compound & space group & functional & result \\
\hline
Bi2Sr3O8 & R-3m & PBEsol & cell volume (hexagonal axes, 39 atoms) 650.0 Å³ \\
chalcopyrite InLiTe2 & - & PBEsol & cell volume 518.5 Å³; number of formula units Z 4; volume per atom 32.40 Å³ \\
Zn2MgRbKSe4 & Cm & r²SCAN & cell volume 466.9 Å³; number of atoms in the cell 18 \\
In3O4 & P-3 & r²SCAN & cell volume 849.2 Å³; number of atoms in the cell 63 \\